{"formula": "ThPt₂", "sg": "I4/mmm", "case": "(001) surface", "xc": "DFT (r2SCAN)", "work function φ [eV]": 3.6}
{"formula": "Ga3Te2Se", "case": "Bi substituting for Se (site 1 of 2) in a sheet, 16.7% Bi", "xc": "DFT-PBEsol", "remark": "doubtful", "work function φ [eV]": 4.9}
{"formula": "HfGeTe", "sg": "P4/nmm", "case": "(001) surface", "xc": "r2SCAN+rVV10", "work function φ [eV]": 4.7}
{"formula": "Ni3GeSi2", "sg": "Pmmn", "case": "(001) surface, 9.5 Å film", "xc": "DFT-PBE", "work function φ [eV]": 4.1}